First-principles data

At the r²SCAN (Freysoldt) level, O<sub>3c</sub> vacancy with one Sn neighbor in HfO<sub>2</sub> under Δμ(O) = −2 eV shows an energy depth of the first captured electron of 2.06 eV, a photoionization energy of the first trapped electron of 3.59 eV, an effective electron correlation energy U of -0.531 eV and an E<sub>b</sub> of 0.379 eV.